Calculated properties

Formula & Symmetry & Theory & Result \\
\hline
Br$_{5}$InK$_{2}$ & C2, No. 5 & r2SCAN & cell volume 644.8 Å³; number of formula units Z 2 \\
In4(P2S6)3 & P21/c & LDA & cell volume (Z = 2) 1183 Å³ \\
ScAlO3 perovskite & Pnma & r2SCAN & cell volume (Z = 4) 185.6 Å³; volume per atom 9.280 Å³ \\
zinc blende aluminium phosphide & F$\bar{4}$3m, No. 216 & LDA & cell volume (Z = 4) 160.4 Å³; volume per atom 20.06 Å³ \\
Bi$_{2}$K$_{3}$ & C2/c, No. 15 & SevenNet-0 (machine-learned potential) & cell volume 839.5 Å³; number of formula units Z 4; volume per atom 41.97 Å³ \\
O$_{3}$Sc$_{4}$ & I4/mmm, No. 139 & MACE-MPA-0 (machine-learned potential) & cell volume (Z = 2) 184.6 Å³; volume per atom 13.18 Å³ \\
AgAu$_{2}$Pd$_{6}$ & C2/m, No. 12 & PBEsol & cell volume (Z = 2) 274.9 Å³ \\
AgCu$_{2}$Rh & Pmm2, No. 25 & PET-OMAD-S (machine-learned potential) & cell volume 106.4 Å³; number of formula units Z 2 \\
MnRbS$_{3}$Th & Cmcm, No. 63 & r²SCAN+rVV10 & cell volume 634.8 Å³; number of atoms in the cell 24 \\
Bi2GaAlO6 & Cm & r²SCAN+rVV10 & cell volume 245.8 Å³; number of formula units Z 2; volume per atom 12.29 Å³ \\
AlFe$_{7}$Rh$_{2}$ & P4/mmm, No. 123 & r2SCAN & cell volume (10 atoms) 123.6 Å³ \\
AlGaN$_{3}$Sc & Imm2, No. 44 & PET-OMat-S (machine-learned potential) & cell volume (12 atoms) 119.9 Å³; volume per atom 9.988 Å³ \\